DFT results

PBEsol+U predicts that ordered BeCu2Sn0.5Ge0.5S4 [C2] has a volume of the conventional unit cell (32 atoms) of 556.9 Å³ and a volume per atom of 17.40 Å³.
r2SCAN predicts that LuTlS2 [R-3m] has a volume of the conventional unit cell (hexagonal axes) of 300.7 Å³, a number of formula units Z of 3 and a volume per atom of 25.06 Å³.
PET-OMat-S (machine-learned potential) predicts that RbCsAg3AuP2 [Cm] has a volume of the conventional unit cell of 541.7 Å³ and a number of formula units Z of 2.
SevenNet-0 (machine-learned potential) predicts that GaTaNb [P63/mmc] has a volume of the conventional unit cell (Z = 2) of 103.1 Å³.